Calculated properties

Formula & Symmetry & Functional & Remark & Result & measured \\
\hline
LaKO$_2$ & R$\bar{3}$m & r2SCAN meta-GGA & - & crystal density 4.69 g/cc; cohesive energy 5.48 eV per atom & density 4.68 g/cm³ (α-NaFeO2 type, powder, directly measured, not X-ray density) \\
melt-quenched amorphous germanium-antimony-tellurium (9 at.% Ge, 40 at.% Sb and 51 at.% Te) & - & r2SCAN+rVV10 & a learned potential made the glass & mass per unit volume 5.839 g/cc; Young's modulus of elasticity 23.352 GPa; average coordination number 2.753; average nearest-neighbor bond length 2.865 Å; per-atom formation energy 0.029 eV per atom & - \\